Within r²SCAN+rVV10, orthorhombic Nb4SiTe4 in Pbam (remark: may be too low, without LO-TO splitting) is found to have a highest phonon frequency of 530 cm-1.
The (100) surface plane of tetragonal BaNa2SiSe4 in I-42m (t_film = 7.4 Å) was studied in HSE12s, where its surface ionization energy equals 6.49 eV.
Within r²SCAN shifted to the HSE06 gap, tetragonal Cd2K3Cl2F5 in I4/mmm is found to have an onset of direct absorption at 1 per μm of 5.82 eV, a calculated onset above band gap of 0.54 eV, an onset of direct absorption at 10 per μm of 7.03 eV, a direct absorption at 589 nm of 0.00 per μm and an efficiency of an ideal solar cell 0.5 μm thick by direct absorption of 0.0 %.
YSc14Zr in P4/mmm was studied in r²SCAN, where its net magnetic moment equals 0.00 μB per atom.
Mg2IrPd in P4/mmm was studied in r²SCAN, where its electrons per atom (filled shells, Ir 5d) equals 8.7, its band centre from the Fermi level (filled shells, Ir 5d) equals -1.89 eV, its electrons per atom (filled shells, Pd 4d) equals 9.6 and its band centre from the Fermi level (filled shells, Pd 4d) equals -3.01 eV.
Within r²SCAN, monoclinic MnPu2Si2 in C2/m is found to have a states at Fermi level with spin-orbit coupling of 0.91 per eV per atom.
Within r²SCAN+U+rVV10 shifted to the HSE06 gap, triclinic MnBa2KCl8 in P-1 is found to have a calculated onset above band gap of 0.06 eV, an onset of direct absorption at 10 per μm of 2.19 eV, a direct absorption at 589 nm of 1.5 per μm and an efficiency of an ideal solar cell 0.5 μm thick by direct absorption of 19.4 %.
Within r²SCAN, orthorhombic AgCoBa2N2 in Pmmm is found to have a formation energy of -0.42 eV per atom.
orthorhombic HgAg2SiTe2Se2 in Fmm2 was studied in r²SCAN+rVV10, where its gap slope with pressure equals 8.1 meV/GPa, its calculated gap slope with log volume equals -0.40 eV, its calculated least direct gap slope with log volume equals -0.29 eV and its hydrostatic bulk modulus equals 48.9 GPa.
Within r²SCAN, monoclinic Ir2Ca2P in C2/c is found to have an interband ε2 (0.5 eV) of 34, an interband ε2 (0.75 eV) of 32, an interband ε2 (1 eV) of 20, an interband ε2 (1.25 eV) of 15, an interband ε2 (1.5 eV) of 13 and an interband ε2 (2 eV) of 12.
orthorhombic AgSr2Te3 in Cmcm was studied in r²SCAN+rVV10, where its permittivity at 633 nm (ε1) equals 3.2 and its permittivity at 633 nm (ε2) equals 0.87.
The strontium–vacancy complex (SrZr–VO) in monoclinic zirconium oxide in P21/c was studied in HSE06 (remark: the host may rearrange around Sr_Zr–v_O(+2)), where its net spin moment (charge +2) equals 0 μB.
CdI2-type MgI2 in P-3m1 was studied in r²SCAN+rVV10, where its calculated band gap equals 4.08 eV.
The (001) surface plane of chalcopyrite SnBeAs2 in I-42d was studied in r²SCAN, where its surface energy equals 0.93 J/m².
Within r²SCAN, B-type dysprosium(III) oxide is found to have a specific heat at 300 K of 0.277 J/(g K).
Within r²SCAN+rVV10, Ag(111) on BAs(110) (zinc blende structure) (remark: this method failed its lab check) is found to have a work of separation of 1.41 J/m², a work of adhesion (at most twice the metal's surface energy) of 1.41 J/m² and a contact angle of 82 degrees.
Within r²SCAN, the (01-15) surface plane of rhombohedral Ga2Ta5C3 in R-3m is found to have a surface energy of 2.32 J/m².
monoclinic Mn2Ca3Si4O14 in C2/c was studied in r²SCAN+U (remark: without LO-TO splitting), where its highest zone-center phonon frequency equals 1056 cm⁻¹.
Within r²SCAN, orthorhombic PdNi3Si4 in Pmm2 is found to have an elastic constant (C44) of 115 GPa, an elastic constant (C55) of 120 GPa and an elastic constant (C66) of 118 GPa.
monoclinic Pb2Te3 in C2/c was studied in r²SCAN+rVV10 shifted to the HSE06 gap, where its calculated onset above band gap equals 0.06 eV, its onset of direct absorption at 10 per μm equals 1.54 eV, its direct absorption at 589 nm equals 46 per μm and its efficiency of an ideal solar cell 0.5 μm thick by direct absorption equals 24.9 %.
tetragonal Ga4Sc4Y5 in I4/m was studied in r²SCAN, where its nearest neighbours (Sc–Ga) equals 2.87 Å and its nearest neighbours (Y–Ga) equals 3.07 Å.
monoclinic SnLa4GeTe2 in P2/m was studied in r²SCAN+rVV10, where its reflectance (450 nm) equals 36 %, its reflectance (550 nm) equals 35 %, its reflectance (633 nm) equals 33 % and its reflectance (650 nm) equals 33 %.
Within r²SCAN+rVV10, P42/mnm TiO2(110) on top of Fmmm Cs2P3(111) is found to have a work of separation of 0.52 J/m², a shortest distance across of 2.97 Å and an interface dipole of 2.57 eV.
monoclinic EuSrI4 in P2/m was studied in r²SCAN+rVV10, where its hole mass within layers equals 28 m_e, its hole density of states mass equals 20 m_e, its effective density of valence states at 300 K equals 2.3e+21 per cm³, its distance to the next valence band of its spin equals 0.00 eV and its distance to the valence top of the other spin equals 2.54 eV.